Hg2S5SeZn4 (R3m, rhombohedral), +2% biaxial strain in the (0001) plane | PET-OMat-S (machine-learned potential) | lowest q = 0 optical phonon frequency ν_opt (minus sign if imaginary): 22.93 cm⁻¹